In in place of Si at the interface of WSi2(110) on Si(111), 1.95×10¹⁴ per cm²
functional: r2SCAN
remark: an idealized interface; this method failed its lab check
Schottky barrier height change for electrons relative to the clean interface: 0.14 eV